formula; symmetry; method; result
η-W₄Co₂C; -; r²SCAN + spin-orbit coupling; local orbital moment on Co for spin quantisation along the a axis 0.059 μB
Co2Ni8Ge; C2/m; r²SCAN + spin-orbit coupling; Co orbital moment for magnetization along the b axis 0.071 μB
SrFeGa₃; Pm3̄m; r²SCAN + spin-orbit coupling; local orbital moment on Fe for spin quantisation along the a axis 0.037 μB
Mn₂Co₄Ga₂C; I4/mmm; r²SCAN + spin-orbit coupling; "Co orbital magnetic moment (spin quantization axis along c) 0.020 μB; C orbital magnetic moment (spin quantization axis along c) -0.002 μB; local orbital moment on Co for spin quantisation along the a axis 0.038 μB; local orbital moment on C for spin quantisation along the a axis 0.000 μB"
Sc₃MgFe; Pmma; r²SCAN + spin-orbit coupling; Fe orbital moment for magnetization along the b axis 0.048 μB
Cr₂MnCo; F4̄3m; r²SCAN + spin-orbit coupling; "local orbital moment on Mn for spin quantisation along the a axis 0.006 μB; local orbital moment on Co for spin quantisation along the a axis 0.029 μB"
MnCoSb; P4/nmm; r²SCAN + spin-orbit coupling; "Co orbital magnetic moment (spin quantization axis along c) 0.047 μB; Sb orbital magnetic moment (spin quantization axis along c) 0.001 μB; local orbital moment on Co for spin quantisation along the a axis 0.037 μB"
V₂CoPt₆; Fmmm; r²SCAN + spin-orbit coupling; "local orbital moment on V for spin quantisation along the a axis 0.077 μB; V orbital magnetic moment (spin quantization axis along c) 0.069 μB"
AcCrO₄; I4₁/amd; r²SCAN + spin-orbit coupling; "Cr orbital magnetic moment (spin quantization axis along c) -0.032 μB; local orbital moment on Cr for spin quantisation along the a axis -0.007 μB"
HfVAl₂; P4/mmm; r²SCAN + spin-orbit coupling; "Hf orbital magnetic moment (spin quantization axis along c) -0.016 μB; V orbital magnetic moment (spin quantization axis along c) -0.057 μB; local orbital moment on V for spin quantisation along the a axis -0.053 μB"
ScMnFeC₂; I4̄m2; r²SCAN + spin-orbit coupling; "Sc orbital magnetic moment (spin quantization axis along c) 0.000 μB; local orbital moment on Fe for spin quantisation along the a axis 0.025 μB"
MnRhP₂; Pmc2₁; r²SCAN + spin-orbit coupling; "local orbital moment on Rh for spin quantisation along the a axis 0.003 μB; Rh orbital moment for magnetization along the b axis 0.000 μB"
Cu2MnAlSe4; I-4; r²SCAN + spin-orbit coupling; "Se orbital magnetic moment (spin quantization axis along c) 0.004 μB; local orbital moment on Se for spin quantisation along the a axis 0.005 μB"
ZnGaCr4S8; F-43m; r²SCAN + spin-orbit coupling; local orbital moment on Cr for spin quantisation along the a axis -0.019 μB
CaNbVIr2; I-4m2; r²SCAN + spin-orbit coupling; "Nb orbital magnetic moment (spin quantization axis along c) -0.001 μB; V orbital magnetic moment (spin quantization axis along c) -0.018 μB; local orbital moment on Nb for spin quantisation along the a axis -0.007 μB; local orbital moment on V for spin quantisation along the a axis -0.012 μB"
CuMn(SeO₄)₂; C2/m; r²SCAN + spin-orbit coupling; "orbital contribution to the Cu magnetic moment with spins oriented along [0.03 −0.11 1] 0.031 μB; orbital contribution to the Cu magnetic moment with spins oriented along [0.02 1 0.09] 0.030 μB"